With r2SCAN+rVV10, we obtain for PtSr2Zn (R3m) a volume of 32.5 Å³/atom.